Computed values

MgCdSb2 (R3m) by r²SCAN+rVV10 => total magnetic moment per formula unit 0.00 μ_B
GaAlH6 (R-3) by DFT (r2SCAN) => total magnetic moment per formula unit 0.00 μ_B
CaMgCd (P4/nmm) by DFT-PBEsol => total magnetic moment per formula unit 0.00 μ_B
FeIr2Pd (R3m) by SOGGA (remark: other calculations of this phase find no net moment) => total magnetic moment per formula unit 1.75 μ_B
CsTiTe2 (R-3m) by r²SCAN+rVV10 (remark: the magnetic order is undecided) => total magnetic moment per formula unit 0.00 μ_B
WRe3S6Te2 (P3m1) by DFT (r2SCAN) (remark: another spin order may be lower) => total magnetic moment per formula unit 1.53 μ_B
LiLuPtAl (F-43m) by DFT (r2SCAN) => total magnetic moment per formula unit 0.00 μ_B
Ni6SnTe2 (I4mm) by DFT (r2SCAN) (remark: the magnetic order is undecided) => total magnetic moment per formula unit 0.21 μ_B
CuAlP4 (P4_1) by DFT (r2SCAN) => total magnetic moment per formula unit 0.00 μ_B
MnRh3Sb4 (Pmc2_1) by r²SCAN+rVV10 (remark: the magnetic order is undecided) => total magnetic moment per formula unit 3.73 μ_B
CoCu (Pm-3m) by DFT-PBEsol (remark: another spin order may be lower) => total magnetic moment per formula unit 1.44 μ_B
TiVS4 (P2/m) by PBE+D3(BJ) => total magnetic moment per formula unit 0.5 μ_B
NaW2SbO8 (C2) by r²SCAN+rVV10 => total magnetic moment per formula unit 0.00 μ_B
Ta6Cr3Fe3C2 (Imm2) by DFT (r2SCAN) => total magnetic moment per formula unit 6.09 μ_B
Co4Ni3Pt3Cu2 (I4/mmm) by optB88-vdW (remark: another spin order may be lower) => total magnetic moment per formula unit 9.60 μ_B
ReCl6 (R-3) by DFT (r2SCAN) => total magnetic moment per formula unit 1.00 μ_B